Cu2MgO4 (Fd-3m), start: HSE06; G0W0 from HSE06; Eg (G0W0/HSE06): 2.59 eV; G0W0/HSE06 lowest spin-allowed direct bandgap: 3.13 eV; spin splitting of the conduction band edge (HSE06+G0W0): 3.35 eV; exchange splitting of the valence band maximum from G0W0 on top of HSE06: 0.21 eV